Computed values

trigonal LiGaThCl₆ (space group P3̄1c) by r²SCAN+rVV10 -> energy above hull (E_hull) 96 meV per atom, cohesive energy 4.13 eV per atom, ρ 3.44 g/cm^3, formation enthalpy with spin-orbit coupling -2.031 eV per atom
trigonal CsK₂Ho(PO₄)₂ (space group P3̄m1) by r2SCAN (remark: 4f levels left out) -> energy above hull (E_hull) 0.0 meV per atom, ρ 4.27 g/cm^3
orthorhombic Tl₂MgBrCl₃ (space group Immm) by r²SCAN+rVV10 -> energy above hull (E_hull) 73 meV per atom, cohesive energy 3.23 eV per atom, ρ 5.12 g/cm^3, formation enthalpy with spin-orbit coupling -1.467 eV per atom
triclinic Cs₂(O₂)F₆ (space group P1) by r2SCAN -> energy above hull (E_hull) 29 meV per atom, cohesive energy 2.47 eV per atom, ρ 3.39 g/cm^3